Computed values

film of zinc chloride (010) (Pna21) on lanthanum copper oxysulfide (001) (P4/nmm)
functional: r2SCAN+rVV10
ideal work of separation (W_sep): 0.82 J m-2
smallest cross-interface atomic separation: 2.32 Å
interfacial dipole: 1.24 eV

film of silicon (100) (Fd-3m) on silver phosphate (100) (P-43n)
functional: r2SCAN+rVV10
ideal work of separation (W_sep): 2.65 J m-2
smallest cross-interface atomic separation: 1.70 Å
interfacial dipole: -0.289 eV

P63/mmc Li3P(10-10) on P63/mmc MoSe2(0001)
functional: r2SCAN+rVV10
ideal work of separation (W_sep): 0.322 J m-2
smallest cross-interface atomic separation: 2.64 Å
interfacial dipole: -1.10 eV

film of titanium (10-11) (P63/mmc) on InGa3N4 (010) (Cm) [wurtzite (11-20)]
functional: r2SCAN+rVV10
remark: this method failed a lab check: work of separation
ideal work of separation (W_sep): 5.00 J m-2